{"formula": "filled skutterudite CeFe4P12", "xc": "AM05", "effective isotropic shear modulus μ [GPa]": 145, "orientation-averaged Young's modulus [GPa]": 344, "Poisson's ratio (polycrystalline average)": 0.187, "elastic stiffness constant C11 [GPa]": 395, "elastic stiffness constant C12 [GPa]": 78.1, "elastic stiffness constant C13 [GPa]": 78.1}
{"formula": "Re2P", "sg": "Pnma, orthorhombic", "xc": "r2SCAN+D3", "effective isotropic shear modulus μ [GPa]": 203, "orientation-averaged Young's modulus [GPa]": 505, "Poisson's ratio (polycrystalline average)": 0.242, "elastic stiffness constant C11 [GPa]": 693, "elastic stiffness constant C12 [GPa]": 220, "elastic stiffness constant C13 [GPa]": 209}
{"formula": "calcite calcium carbonate", "sg": "R-3c, rhombohedral", "experiment": "shear modulus 31.81 GPa (calcite, 298 K, Hill average of single-crystal stiffnesses, ultrasonic pulse), Young's modulus 88.3 GPa (polycrystal, pressed powder compact, 8 um particles, extrapolated to zero porosity, beam bending), Poisson's ratio 0.317 (calcite, 298 K, Hill average from measured single-crystal stiffnesses, ultrasonic pulse), C11 144 GPa (single crystal, at 273 or 293 K), C12 53.9 GPa (calcite), C13 51.1 GPa (calcite)", "xc": "optB88-vdW", "effective isotropic shear modulus μ [GPa]": 33.5, "orientation-averaged Young's modulus [GPa]": 88.5, "Poisson's ratio (polycrystalline average)": 0.321, "elastic stiffness constant C11 [GPa]": 160, "elastic stiffness constant C12 [GPa]": 64.8, "elastic stiffness constant C13 [GPa]": 60.4}
{"formula": "half-Heusler HfCoSb", "sg": "F-43m, cubic", "experiment": "Young's modulus 192 GPa (half-Heusler, polycrystal, PEM)", "xc": "optB86b-vdW", "effective isotropic shear modulus μ [GPa]": 85.2, "orientation-averaged Young's modulus [GPa]": 215, "Poisson's ratio (polycrystalline average)": 0.261, "elastic stiffness constant C11 [GPa]": 287, "elastic stiffness constant C12 [GPa]": 81.0, "elastic stiffness constant C13 [GPa]": 81.0}
{"formula": "filled skutterudite PrRu4P12", "xc": "r2SCAN+D4", "effective isotropic shear modulus μ [GPa]": 113, "orientation-averaged Young's modulus [GPa]": 279, "Poisson's ratio (polycrystalline average)": 0.240, "elastic stiffness constant C11 [GPa]": 326, "elastic stiffness constant C12 [GPa]": 105, "elastic stiffness constant C13 [GPa]": 105}
{"formula": "BaZnF4 (barium zinc fluoride)", "sg": "Cmc2_1, orthorhombic", "xc": "rVV10", "effective isotropic shear modulus μ [GPa]": 24.6, "orientation-averaged Young's modulus [GPa]": 64.9, "Poisson's ratio (polycrystalline average)": 0.319, "elastic stiffness constant C11 [GPa]": 133, "elastic stiffness constant C12 [GPa]": 45.9, "elastic stiffness constant C13 [GPa]": 65.0}
{"formula": "alpha-bismuth triborate", "xc": "revPBE+D3", "effective isotropic shear modulus μ [GPa]": 32.2, "orientation-averaged Young's modulus [GPa]": 78.8, "Poisson's ratio (polycrystalline average)": 0.224, "elastic stiffness constant C11 [GPa]": 223, "elastic stiffness constant C12 [GPa]": 62.3, "elastic stiffness constant C13 [GPa]": 66.7}
{"formula": "KNbO3 (potassium niobate)", "sg": "Pm-3m, cubic", "experiment": "C11 255 GPa (cubic, high-temperature cubic phase), C12 80 GPa (cubic, high-temperature cubic phase)", "xc": "DFT (r2SCAN)", "effective isotropic shear modulus μ [GPa]": 125, "orientation-averaged Young's modulus [GPa]": 310, "Poisson's ratio (polycrystalline average)": 0.236, "elastic stiffness constant C11 [GPa]": 425, "elastic stiffness constant C12 [GPa]": 80.8, "elastic stiffness constant C13 [GPa]": 80.8}